Computed values

r²SCAN run on Ca2Ru2Al [Immm] finished: states at the Fermi level per eV per atom of its element (Ca 3d) = 0.18, states at the Fermi level per eV per atom of its element (Ru 4d) = 0.52, states at the Fermi level per eV per atom of its element (Al 3p) = 0.31
HSEsol run on Ge4Te3Se [R3m] finished: calculated least direct gap = 0.35 eV, calculated band gap with spin-orbit coupling = 0.30 eV, density = 6.10 g/cm³, energy above competing phases = 36 meV/atom